Simulation summary

Formula; Symmetry; Theory; Result
Ca3BeN2O; P4/mmm; PBEsol+U; volume of the unit cell (7 atoms) 98.07 Å³
Nb-Co-Al compound Nb₂CoAl₃; R3̄m, no. 166; PBEsol; conventional cell volume (hexagonal axes, Z = 3) 261.4 Å³
Ge₅B₂O₁₃; C2, no. 5; PBE; volume of the unit cell (40 atoms) 1156 Å³
CdTa2O6; C2/m; MS-B86bl; "volume of the unit cell 248.6 Å³; number of formula units Z 2"
alpha-OsP₄; -; MACE-MPA-0 (machine-learned potential); "cell volume V (Z = 2) 152.8 Å³; volume per atom 15.28 Å³"
Cd-Bi compound Cd₂Bi; P6/mmm, no. 191; LDA; "conventional cell volume 74.45 Å³; number of atoms in the cell 3"
Ti-Au-Zn-Al compound TiAuZnAl; Pmmm, no. 47; MS2; unit cell volume (Z = 1) 61.82 Å³
calcium aluminum telluride CaAl₂Te₄; I422, no. 97; r²SCAN+rVV10; unit cell volume (14 atoms) 438.6 Å³
Y₂GeI₂; R3̄m, no. 166; PBE; "cell volume V (hexagonal axes) 539.7 Å³; number of formula units Z 3"
rock salt ZrN; Fm3̄m, no. 225; PBE; conventional cell volume (8 atoms) 97.69 Å³
Rb₂Sb₂TeSe₃; P1, no. 1; PET-OMat-S+D3(BJ) (machine-learned potential); "volume of the conventional unit cell 295.9 Å³; number of formula units Z 1; volume per atom 36.99 Å³"
zinc hafnium fluoride ZnHfF₆; R3̄, no. 148; PET-MAD-S 1.6 (machine-learned potential); "unit cell volume (hexagonal axes) 344.4 Å³; number of formula units Z 3"
Sb₄TeSe₃I₄; P3m1, no. 156; PET-OMAD-S+D3(BJ) (machine-learned potential); "unit cell volume 365.0 Å³; number of formula units Z 1"
V-W compound V₃W₅; Im3̄m, no. 229; PBEsol; cell volume V (16 atoms) 234.3 Å³
NbW3Ru2C3; P3m1; PET-MAD-S 1.6 (machine-learned potential); conventional cell volume (9 atoms) 112.4 Å³
AlB₄N₅; I4̄m2, no. 119; SG4; "cell volume (Z = 2) 132.7 Å³; volume per atom 6.635 Å³"
rhodium iridium hydride Rh₂IrH₂; I4/mmm, no. 139; r²SCAN; "unit cell volume 93.50 Å³; number of atoms in the cell 10; volume per atom 9.350 Å³"
half-Heusler ErAuSn; -; PBEsol; "conventional cell volume 295.5 Å³; number of formula units Z 4"
Zr₂SSe₃; P3m1, no. 156; rev-vdW-DF2; "volume of the unit cell 147.9 Å³; number of atoms in the cell 6; volume per atom 24.64 Å³"
HfO2; Pca21; SevenNet-l3i5 (machine-learned potential); "cell volume V 135.3 Å³; number of atoms in the cell 12; volume per atom 11.27 Å³"
Mg-Pd-Ag-Au compound Mg₄PdAgAu₂; R3̄m, no. 166; r²SCAN; "cell volume V (hexagonal axes) 410.4 Å³; number of formula units Z 3"
zirconium antimonide Zr₅Sb₄; P6₃/mcm, no. 193; r²SCAN+rVV10; "volume of the conventional unit cell 396.4 Å³; number of atoms in the cell 18"
MgSn2O5; Cmcm; r²SCAN; "unit cell volume 415.4 Å³; number of atoms in the cell 32; volume per atom 12.98 Å³"
BaSnO2S; P4/mmm; PBEsol; "unit cell volume 88.65 Å³; number of atoms in the cell 5"